Within r2SCANh, chalcopyrite GaAgS2 [I-42d] is found to have a unit cell volume of 344.0 Å³ and a number of atoms in the cell of 16.
hexagonal PdTiGe [P-62m] was studied in PBEsol, where its unit-cell volume equals 137.2 Å³, its number of atoms in the cell equals 9 and its volume per atom equals 15.25 Å³.
orthorhombic NiPtSi2 [Pmn21] was studied in PBEsol, where its unit cell volume (8 atoms) equals 107.5 Å³.
Within r2SCANh, cubic Mo2MgO4 [Fd-3m] is found to have a cell volume V of 653.0 Å³ and a number of formula units Z of 8.
Ag2In2GaSn3 [C222] was studied in r2SCAN+SOC, where its cell volume V (16 atoms) equals 372.8 Å³.
Within r2SCAN, tetragonal Tc3Ge5 [P-4n2] is found to have a volume of the conventional unit cell (32 atoms) of 488.3 Å³.
Within r2SCAN, tetragonal AlPtRhHf [I-4m2] is found to have a cell volume V (8 atoms) of 125.9 Å³ and a volume per atom of 15.74 Å³.
Within MACE-MPA-0 (machine-learned potential), tetragonal Zn4Pt5Co [P4/mmm] is found to have a unit cell volume (Z = 1) of 143.3 Å³ and a volume per atom of 14.33 Å³.